Simulation summary

Task: estimate the r²SCAN result for Bi₂Ga₄SeS in No. 119.
Answer: volume of the unit cell 366.9 Å³ and number of formula units Z 2

Task: estimate the r²SCAN result for cadmium iridium oxide (Cd₃IrO₆) in No. 148.
Answer: volume of the conventional unit cell (hexagonal axes) 801.0 Å³, number of formula units Z 6 and volume per atom 13.35 Å³

Q: What does r²SCAN give for the Ta-Ti-Ru compound Ta₂Ti₃Ru₇ in No. 156?
A: The unit-cell volume (Z = 1) is 184.3 Å³.

Task: estimate the r²SCAN result for CsRbS in P4/nmm.
Answer: volume of the unit cell (Z = 2) 234.3 Å³ and volume per atom 39.05 Å³

Q: What does r2SCAN+rVV10 give for iron copper gold phosphide (Fe₂CuAuP₂) in No. 6?
A: The unit cell volume (Z = 4) is 306.5 Å³ and the volume per atom is 12.77 Å³.

Q: What does PBEsol give for Sc₂AsS in No. 166?
A: The unit cell volume (hexagonal axes, 12 atoms) is 221.3 Å³ and the volume per atom is 18.44 Å³.

Q: What does r²SCAN give for BiAgP₂S₆ in No. 2 (remark: it relaxed far from the starting structure)?
A: The unit-cell volume (20 atoms) is 461.6 Å³ and the volume per atom is 23.08 Å³.

Q: What does vdW-DF-cx give for Lu2C in R-3m?
A: The cell volume (hexagonal axes, 9 atoms) is 180.2 Å³.

Q: What does r²SCAN give for calcium magnesium hydride (Ca₂Mg₃H₁₀) in No. 12?
A: The unit cell volume is 628.8 Å³, the number of formula units Z is 4 and the volume per atom is 10.48 Å³.

Q: What does rev-vdW-DF2 give for the Ba-Sr-Zn-Sn compound BaSrZn₂Sn₂ in No. 164?
A: The unit cell volume is 176.5 Å³, the number of formula units Z is 1 and the volume per atom is 29.41 Å³.

Task: estimate the MS0 result for TlSbF6 in R-3m.
Answer: cell volume V (hexagonal axes) 407.1 Å³, number of atoms in the cell 24 and volume per atom 16.96 Å³

Q: What does PBEsol give for the Pt-Ni-Fe compound PtNi₂Fe₃ in No. 156?
A: The unit-cell volume (Z = 1) is 70.68 Å³.

Q: What does LDA give for A15 V₃Ge in No. 223?
A: The volume of the conventional unit cell (8 atoms) is 101.6 Å³.

Q: What does PET-MAD-S 1.6 (machine-learned potential) give for indium gallium cadmium oxide (InGaCdO₄) in No. 160?
A: The unit cell volume (hexagonal axes, Z = 3) is 267.2 Å³ and the volume per atom is 12.72 Å³.

Q: What does r2SCAN+rVV10 give for vanadium niobium tungsten selenide (VNb₂WSe₈) in No. 25?
A: The unit-cell volume (Z = 1) is 259.3 Å³ and the volume per atom is 21.61 Å³.

Task: estimate the PET-OMAD-S (machine-learned potential) result for AuPd2In in P-3m1.
Answer: cell volume V 66.74 Å³, number of formula units Z 1 and volume per atom 16.68 Å³

Q: What does PBE give for Fe₂TbSiC in No. 63?
A: The unit cell volume (Z = 4) is 265.2 Å³.

Task: estimate the PBE result for MgCuPCl in P4/mmm.
Answer: unit cell volume 71.07 Å³ and number of atoms in the cell 4

Task: estimate the r²SCAN result for MgIn2Se4 in I-4.
Answer: unit-cell volume (14 atoms) 403.8 Å³

Q: What does r2SCAN+D4 give for antiferroelectric orthorhombic HfPbO₃?
A: The volume of the unit cell is 560.0 Å³ and the number of formula units Z is 8.

Task: estimate the HSE06 result for barium gallium oxide (Ba₃GaO₅) in No. 140.
Answer: volume of the conventional unit cell (Z = 4) 617.0 Å³ and volume per atom 17.14 Å³

Task: estimate the r2SCAN+SOC result for TlLi₂AsI₆ in No. 148.
Answer: unit cell volume (hexagonal axes, Z = 3) 1137 Å³

Task: estimate the r2SCAN+rVV10 result for Hg11Ga4P4Cl16 in C2/m.
Answer: unit cell volume 2009 Å³ and number of formula units Z 2

Q: What does r²SCAN give for Ba2Cu2O3 in P-1?
A: The unit cell volume is 147.7 Å³ and the number of formula units Z is 1.

Task: estimate the MACE-MPA-0+D3(BJ) (machine-learned potential) result for lithium cadmium gallium selenide (LiCd₂GaSe₄) in No. 121.
Answer: volume of the conventional unit cell (Z = 2) 412.8 Å³

Task: estimate the PET-OMat-S (machine-learned potential) result for Sb₂AlAs₃ in No. 156.
Answer: conventional cell volume (6 atoms) 193.0 Å³ and volume per atom 32.16 Å³

Q: What does PBE give for barium ruthenium germanide (BaRu₂Ge₂) in No. 139?
A: The cell volume V is 214.8 Å³ and the number of atoms in the cell is 10.

Task: estimate the PBEsol result for ordered Ge₀.₁Si₀.₉ in No. 119.
Answer: unit cell volume (20 atoms) 406.0 Å³

Q: What does r²SCAN give for the Li-Yb-Pt compound LiYb₂Pt₂ in No. 71?
A: The unit cell volume (Z = 2) is 201.1 Å³.

Q: What does PET-MAD-S 1.6 (machine-learned potential) give for indium aluminum arsenide (InAl₂As₃) in No. 156?
A: The unit cell volume (6 atoms) is 148.0 Å³.

Q: What does r2SCAN+rVV10 give for orthorhombic MgKCl₃?
A: The volume of the unit cell is 472.2 Å³, the number of formula units Z is 4 and the volume per atom is 23.61 Å³.

Q: What does PET-MAD-S 1.6 (machine-learned potential) give for CaSrNI in No. 164?
A: The unit cell volume is 198.7 Å³, the number of atoms in the cell is 8 and the volume per atom is 24.83 Å³.